Task: estimate the r2SCAN+rVV10 result for Cs₂MgPuBr₆ in No. 225.
Answer: unit cell volume 1401 Å³, number of atoms in the cell 40 and volume per atom 35.02 Å³

Task: estimate the DFT-r2SCAN result for Ba3Sn2RuO9 in P4/mmm.
Answer: cell volume V (15 atoms) 206.0 Å³

Task: estimate the r2SCAN+U result for InCrUO₆ in No. 163.
Answer: volume of the conventional unit cell 217.8 Å³ and number of formula units Z 2

Q: What does SevenNet-0 (machine-learned potential) give for In₂TeO in No. 166?
A: The cell volume V (hexagonal axes, Z = 3) is 257.6 Å³.

Q: What does DFT-PBE give for Ce3S4 in I-43d?
A: The volume of the unit cell is 626.4 Å³, the number of formula units Z is 4 and the volume per atom is 22.37 Å³.

Task: estimate the GFN1-xTB (tight binding) result for NbWSe₄ in No. 164.
Answer: unit-cell volume 219.6 Å³, number of atoms in the cell 12 and volume per atom 18.30 Å³

Task: estimate the DFT-r2SCAN result for Mg₂Zn₃CdSe₂Te₄ in No. 5.
Answer: unit cell volume 696.2 Å³ and number of formula units Z 2

Task: estimate the DFT-r2SCAN result for alpha-Pt₁₂Si₅.
Answer: cell volume V (68 atoms) 1008 Å³ and volume per atom 14.82 Å³

Q: What does HSE06+D3 give for Bi₃InSe₆ in No. 160?
A: The cell volume (hexagonal axes, Z = 3) is 793.5 Å³.

Task: estimate the DFT-PBEsol result for ordered Nb₃Al₀.₅Ga₀.₅ in No. 200.
Answer: unit cell volume 134.9 Å³ and number of atoms in the cell 8

Q: What does DFT-PBE give for IrCo in No. 166 (remark: not the ground state)?
A: The cell volume V (hexagonal axes) is 77.52 Å³ and the number of atoms in the cell is 6.

Q: What does DFT-r2SCAN give for Au₅Zn₄Bi in No. 123?
A: The cell volume V is 173.6 Å³, the number of atoms in the cell is 10 and the volume per atom is 17.36 Å³.

Q: What does DFT-r2SCAN give for KCu₂P₄ in No. 139?
A: The unit-cell volume is 259.7 Å³ and the number of formula units Z is 2.

Task: estimate the DFT-PBEsol result for B₅P₂BiSb₂ in No. 160.
Answer: conventional cell volume (hexagonal axes, Z = 3) 472.8 Å³

Q: What does DFT-r2SCAN give for BaMnSbSe₄ in No. 58?
A: The volume of the unit cell (28 atoms) is 910.3 Å³ and the volume per atom is 32.51 Å³.

Task: estimate the DFT-r2SCAN result for Y₃IrO₇ in No. 63.
Answer: volume of the unit cell 569.4 Å³ and number of formula units Z 4

Task: estimate the DFT-r2SCAN result for cubic zinc(II) sulfide.
Answer: unit cell volume (Z = 4) 156.5 Å³

Task: estimate the DFT-PBEsol result for ZrAuZn in P63/mmc.
Answer: volume of the unit cell (6 atoms) 102.5 Å³

Task: estimate the DFT-r2SCAN result for MnP-type FeP in Pnma.
Answer: cell volume 90.72 Å³ and number of formula units Z 4

Q: What does HSE06+D3 give for HgWSe2 in P-6m2?
A: The volume of the conventional unit cell is 84.48 Å³ and the number of atoms in the cell is 4.

Q: What does GFN1-xTB (tight binding) give for Ga₃Al₃B₂As₈ in No. 160?
A: The unit cell volume (hexagonal axes) is 974.2 Å³ and the number of formula units Z is 3.

Q: What does DFT-PBEsol give for Cu₃Te₂ in No. 63?
A: The cell volume is 364.3 Å³ and the number of formula units Z is 4.

Q: What does DFT-PBEsol give for ordered Hf₀.₅Zr₀.₅N in No. 59?
A: The unit cell volume is 92.73 Å³ and the number of atoms in the cell is 8.

Q: What does DFT-PBEsol give for Ga2S3 in Fddd?
A: The cell volume is 1497 Å³ and the number of atoms in the cell is 80.

Task: estimate the r2SCAN+rVV10 result for Pb2ZrO5 in P21/c.
Answer: volume of the conventional unit cell 473.9 Å³ and number of formula units Z 4

Task: estimate the DFT-PBE result for TaNb₂C₃ in No. 71.
Answer: unit-cell volume 136.5 Å³, number of formula units Z 2 and volume per atom 11.37 Å³

Q: What does DFT-r2SCAN give for BaAg2SiS4 in I222?
A: The unit cell volume (16 atoms) is 370.9 Å³.

Q: What does vdW-DF2 give for CuH in P63mc?
A: The unit cell volume (Z = 2) is 36.44 Å³ and the volume per atom is 9.110 Å³.

Q: What does DFT-PBEsol give for Au2Ag in I4/mmm?
A: The unit cell volume is 101.0 Å³ and the number of atoms in the cell is 6.

Q: What does DFT-PBE give for Ni₂BiBr in No. 115?
A: The unit-cell volume is 89.48 Å³ and the number of formula units Z is 1.

Task: estimate the DFT-r2SCAN result for MgSc₂Ni in No. 123.
Answer: volume of the conventional unit cell 78.00 Å³ and number of atoms in the cell 4

Task: estimate the r2SCANh result for ordered In₀.₄Al₀.₆As in No. 119.
Answer: volume of the unit cell 496.0 Å³, number of atoms in the cell 20 and volume per atom 24.80 Å³